PBEsol gives trigonal Rh8HfMg3 (#156) a density of states within about 0.4 eV of the Fermi level of 0.727 states/eV per atom.

r2SCAN-L gives the neutral O interstitial in tetragonal TiHfGe (#129) (periodic cell with 24 atoms) a density of states within about 0.4 eV of the Fermi level of 0.659 states/eV per atom.

HSE06 gives HfNbWAl9 (Fmm2) a density of states within about 0.4 eV of the Fermi level of 0.143 states/eV per atom.

HSE06 predicts that cubic V4N (#221) has a density of states within about 0.4 eV of the Fermi level of 0.749 states/eV per atom, an elastic constant C11 of 120.3 GPa, an elastic constant C12 of 334.8 GPa and an elastic constant C44 of -269.1 GPa.